Calculated properties

## Pt4In (space group I4/m)
r2SCAN meta-GGA results
unit cell volume (10 atoms): 161.0 Å³